Formula, Symmetry, Functional, Result
Ge₄La₂MnNi₃, "P4̄m2, no. 115", PET-OMat-S (machine-learned potential), conventional cell volume (10 atoms) 177.3 Å³
Cl₂O₄PbSb₂Sr, "Amm2, no. 38", TM, volume of the conventional unit cell 369.9 Å³; number of atoms in the cell 20
K2PdBrCl3, Amm2, GGA-PBEsol, volume of the conventional unit cell 413.6 Å³; number of atoms in the cell 14
C₄Nb₂SiZr, "R3m, no. 160", PET-OMat-S (machine-learned potential), volume of the unit cell (hexagonal axes) 267.4 Å³; number of atoms in the cell 24
B₃In₄P₆Sb, "R3m, no. 160", PET-OMat-S (machine-learned potential), "cell volume (hexagonal axes, 42 atoms) 873.0 Å³"
Ba₇CsNb₄O₂₄Ta₄, "P4mm, no. 99", r²SCAN, cell volume V (40 atoms) 551.2 Å³; volume per atom 13.78 Å³
Se₂Te₂WZr, "P3m1, no. 156", r2SCAN+rVV10, unit cell volume 151.5 Å³; number of formula units Z 1
TlCl2, P4/nbm, r2SCAN+rVV10, unit cell volume 364.9 Å³; number of atoms in the cell 12; volume per atom 30.41 Å³
Ba₂O₈Ti₃, "C2/m, no. 12", r²SCAN, unit-cell volume (26 atoms) 375.4 Å³; volume per atom 14.44 Å³
MoSiC2, R3m, GGA-PBEsol, "cell volume (hexagonal axes, Z = 3) 137.6 Å³"
NaLa2AlS5, Cmc21, r²SCAN, unit-cell volume 812.9 Å³; number of atoms in the cell 36; volume per atom 22.58 Å³
HfNi₂Si₂, "I4/mmm, no. 139", PET-OMat-S (machine-learned potential), conventional cell volume 135.3 Å³; number of atoms in the cell 10